Q: What does r2SCAN meta-GGA give for cubic HfH2?
A: The net spin moment is 0.00 μB per atom.

Task: estimate the r2SCAN+rVV10 result for Pb2Ge7Te9 [P31m, no. 157].
Answer: net spin moment 0.00 μB per atom

Task: estimate the r2SCAN meta-GGA result for YMnPd2 [Fm-3m, no. 225].
Answer: net spin moment 1.14 μB per atom

Q: What does HSE06 hybrid DFT give for CsNaCd2S3 [R3m]?
A: The net spin moment is 0.00 μB per atom.